First-principles data

Q: What does r2SCAN give for cubic CaRh (Pm-3m)?
A: The net moment is 0.00 μB/formula unit.

Q: What does r2SCAN give for Sc3Co8Sn (R3m)?
A: The total spin moment per formula unit is 10.99 μB.

Q: What does LDA give for tetragonal Pu2BiSb (P4/mmm) (remark: another spin order may be lower)?
A: The total magnetic moment is 10.05 μB per formula unit.

Q: What does r2SCAN+U give for triclinic Mn4(PO4)3 (P-1)?
A: The total spin moment per formula unit is 0.00 μB.

Task: estimate the r2SCAN result for tetragonal Fe8Ir (I4/mmm).
Answer: net magnetic moment 22.53 μB/formula unit

Task: estimate the r2SCAN result for triclinic WO3 (P-1).
Answer: magnetic moment 0.00 μB/formula unit

Q: What does r2SCAN+rVV10 give for tetragonal BiCdO2Br (I4mm)?
A: The magnetic moment is 0.00 μB per formula unit.

Task: estimate the PBE result for tetragonal MgMnS2 (P-4m2).
Answer: total spin moment 0.00 μB/formula unit

Q: What does HSEsol give for orthorhombic La2SnTe3 (Pccm)?
A: The magnetic moment is 0.00 μB per formula unit.

Q: What does PBE give for cubic LiMg2Pt (Fm-3m)?
A: The total magnetic moment is 0.00 μB/formula unit.

Task: estimate the PBEsol result for orthorhombic Hf2ZrVN4 (Pmmm) (remark: doubtful: the run may have ended in a false, metastable or unconverged electronic or spin state).
Answer: total magnetic moment 0.00 μB/formula unit

Q: What does r2SCAN give for monoclinic Mn9FeCo8Al18 (C2/m) (remark: the magnetic order is undecided)?
A: The net moment is 21.93 μB/formula unit.